Calculated properties

r²SCAN predicts that ScPd₂Ga (space group P6₃/mmc) has a conventional cell volume of 135.7 Å³ and a number of atoms in the cell of 8. SevenNet-l3i5 (machine-learned potential) gives RuRhCo₄ (space group C2/m) a unit cell volume of 153.8 Å³, a number of atoms in the cell of 12 and a volume per atom of 12.82 Å³. r²SCAN predicts that Hf₃Pb₂C₂ (space group R3̄m) has a unit cell volume (hexagonal axes) of 390.2 Å³, a number of atoms in the cell of 21 and a volume per atom of 18.58 Å³. PET-OMat-S (machine-learned potential) predicts that Y₃HfCu₂ (space group P4/mmm) has a cell volume of 136.4 Å³ and a number of atoms in the cell of 6. PBEsol predicts that TlLiMg3O4 (space group Cm) has a volume of the unit cell of 226.4 Å³ and a number of formula units Z of 2. PBEsol gives Ag₂HgHfSTe₃ (space group Cm) a cell volume V (Z = 2) of 474.5 Å³. r²SCAN+D4 predicts that AlHS (space group Pnnm) has a volume of the conventional unit cell of 205.6 Å³ and a number of formula units Z of 4. r²SCAN predicts that HfTiRu2 (space group R-3m) has a conventional cell volume (hexagonal axes) of 751.7 Å³, a number of formula units Z of 12 and a volume per atom of 15.66 Å³. r²SCAN gives W₂₄N₄₇Br (space group P1) a unit cell volume of 1457 Å³, a number of atoms in the cell of 72 and a volume per atom of 20.23 Å³. PBE gives Pt₄AgAuIn₂ (space group P4/mmm) a conventional cell volume of 137.6 Å³, a number of atoms in the cell of 8 and a volume per atom of 17.20 Å³. r²SCAN predicts that MgPd₅Al₂ (space group I4/mmm) has a unit cell volume of 235.3 Å³ and a number of atoms in the cell of 16. PBE predicts that hexagonal close-packed Mg has a cell volume V of 45.87 Å³ and a number of atoms in the cell of 2. PBEsol predicts that Cd4Te3Se (space group P-43m) has a unit cell volume of 261.2 Å³ and a number of formula units Z of 1. MACE-MPA-0+D3(BJ) (machine-learned potential) predicts that MgGeO₂ (space group I4mm) has a conventional cell volume (Z = 2) of 125.3 Å³. PBE predicts that CsIrSn₄ (space group I4/mcm) has a unit cell volume (24 atoms) of 789.6 Å³. r²SCAN predicts that CrPt₆Cu (space group P4/mmm) has a volume of the unit cell (Z = 1) of 116.7 Å³. PET-OMAD-S (machine-learned potential) predicts that HfIn₃N₄ (space group Pm3̄m) has a volume of the conventional unit cell (Z = 1) of 99.94 Å³. PBE gives InVO4 (space group Cmcm) a unit-cell volume of 340.5 Å³ and a number of atoms in the cell of 24. vdW-DF-C09 gives NiSnN₂ (space group I4̄2d) a unit cell volume (16 atoms) of 206.8 Å³. r²SCAN predicts that LaIr₄Ge₃P₉ (space group R3) has a cell volume (hexagonal axes) of 834.9 Å³ and a number of atoms in the cell of 51. r²SCAN predicts that TiTaN₃ (space group C2/m) has a cell volume (Z = 8) of 491.2 Å³. r²SCAN+rVV10 predicts that HgBe₂Te₃ (space group Cc) has a unit cell volume of 620.6 Å³ and a number of formula units Z of 4. vdW-DF gives PdHBr₆ (space group C2/m) a cell volume (Z = 2) of 471.9 Å³ and a volume per atom of 29.49 Å³. r²SCAN gives Hf₂Zr₂O (space group P4/mmm) a unit cell volume (5 atoms) of 92.20 Å³.